Computed values

Within DFT (r2SCAN), PtTmSb [F4̄3m, No. 216] is found to have an average on-site harmonic force constant for thulium of 157 N/m, an average on-site harmonic force constant for platinum of 119 N/m and an average on-site harmonic force constant for antimony of 142 N/m.
K2BeO2 [P21/c] was studied in DFT (r2SCAN), where its average on-site harmonic force constant for potassium equals 48 N/m, its average on-site harmonic force constant for beryllium equals 324 N/m and its average on-site harmonic force constant for oxygen equals 195 N/m.
CoFe₁₂Ge₃ [Pm3̄m, No. 221] was studied in DFT (r2SCAN), where its average on-site harmonic force constant for iron equals 155 N/m, its average on-site harmonic force constant for cobalt equals 122 N/m and its average on-site harmonic force constant for germanium equals 134 N/m.
Within r²SCAN+rVV10, C₈H₂₄As₆BiN₂RbS₁₂ [R3̄, No. 148] is found to have an average on-site harmonic force constant for sulfur of 112 N/m.
Within r²SCAN+rVV10, C₄H₆CdClN₂O₄P [P1̄, No. 2] is found to have an average on-site harmonic force constant for chlorine of 60 N/m.
Hf3B4 [Immm] was studied in DFT (r2SCAN), where its average on-site harmonic force constant for hafnium equals 278 N/m and its average on-site harmonic force constant for boron equals 211 N/m.
Within DFT (r2SCAN), GaSrGe [P6₃/mmc, No. 194] is found to have an average on-site harmonic force constant for strontium of 68 N/m, an average on-site harmonic force constant for gallium of 97 N/m and an average on-site harmonic force constant for germanium of 104 N/m.
Ba2MgBi2 [Cmc21] was studied in r²SCAN+rVV10, where its average on-site harmonic force constant for barium equals 55 N/m, its average on-site harmonic force constant for magnesium equals 54 N/m and its average on-site harmonic force constant for bismuth equals 68 N/m.